| formula | symmetry | functional | result |
|---|---|---|---|
| cubic ZnCa3 | Pm-3m | HISS | unit cell volume 137.5 Å³; number of formula units Z 1; volume per atom 34.37 Å³ |
| orthorhombic V2Li7O6F3 | Cmcm | r²SCAN+U | unit cell volume 704.2 Å³; number of atoms in the cell 72 |